DFT results

* ScVWO$_7$ (P1, no. 1): r2SCAN+rVV10 unit-cell volume 254.4 Å³, number of formula units Z 2
* CoCu$_3$ (Cmme, no. 67): PET-OMat-S (machine-learned potential) unit cell volume (16 atoms) 186.2 Å³, volume per atom 11.64 Å³
* HgCdZn (Ama2): r2SCAN+rVV10 unit cell volume (12 atoms) 238.1 Å³
* Sc$_4$ZrTaCo$_6$ (I4/mmm, no. 139): HSE volume of the conventional unit cell (24 atoms) 388.9 Å³, volume per atom 16.20 Å³
* Y2RhPt4Si3 (Ibam): r²SCAN volume of the conventional unit cell 695.2 Å³, number of formula units Z 4, volume per atom 17.38 Å³
* LaMg$_2$PtAu (I4mm, no. 107): r²SCAN unit cell volume (10 atoms) 220.1 Å³
* HfTiW2Si4 (Pmmm): MACE-MPA-0 (machine-learned potential) conventional cell volume (8 atoms) 119.9 Å³, volume per atom 14.99 Å³
* W2N (P-31m): PET-OMat-S (machine-learned potential) cell volume (Z = 3) 112.1 Å³
* NiW$_2$O$_6$ (P2$_1$/c, no. 14): r²SCAN unit cell volume (36 atoms) 388.4 Å³
* Ag$_4$BrCl$_3$ (Amm2, no. 38): GGA-PBEsol conventional cell volume 440.4 Å³, number of formula units Z 2, volume per atom 27.52 Å³
* Sc$_4$GaN$_5$ (I4/m, no. 87): r²SCAN unit cell volume 222.5 Å³, number of atoms in the cell 20, volume per atom 11.12 Å³
* Ca$_3$AgSn$_3$ (Imm2, no. 44): r²SCAN conventional cell volume 408.9 Å³, number of atoms in the cell 14
* Ca2CuSbO4 (P4/mmm): MACE-MPA-0 (machine-learned potential) conventional cell volume (Z = 1) 113.2 Å³
* Sc$_3$MnPd$_4$ (P4/mmm, no. 123): r²SCAN unit cell volume (8 atoms) 140.0 Å³
* MnFe5N2 (C2): r²SCAN unit-cell volume 173.3 Å³, number of formula units Z 2
* C$_5$H$_4$ClNO (Fdd2, no. 43): r2SCAN+rVV10 cell volume V (192 atoms) 2091 Å³